Computed values

Q: What does PBEsol give for a (001) slab of Ti2Sn (I4/mmm, #139) (4.5 Å thin film)?
A: The computed Eg is 0.00 eV.

Task: estimate the r2SCANh result for Pb4Sn2TaAsO13 (C2, #5).
Answer: computed Eg 2.45 eV

Task: estimate the r2SCAN+SOC result for La2PTe (R3m, #160).
Answer: computed Eg 0.00 eV

Q: What does HSE06 give for Y2CuFeO6 (P21/c, #14)?
A: The computed Eg is 1.67 eV.